RbNaS in P4/nmm, V(Rb), in the growth that favours it most by r2SCAN+rVV10 with HSE06 band edges (remark: further charges may be stable) → formation energy with Fermi level in mid gap 0.20 eV
weberite-type Y3TaO7 in C2221, V(O), site 8c at 0.18 0.37 0.54, in the growth that favours it most by r2SCAN with HSE06 band edges (remark: further charges may be stable) → formation energy with Fermi level in mid gap -1.15 eV
Ge4TeSe3 in R3m, N(Se), in the growth that favours it most by r2SCAN+rVV10 with HSE06 band edges → formation energy with Fermi level in mid gap 2.49 eV
Ca3Ge2As4 in P21/c, Te(As), site 4e at 0.0 0.56 0.75, in the growth that favours it most by r2SCAN with HSE06 band edges → formation energy with Fermi level in mid gap 0.92 eV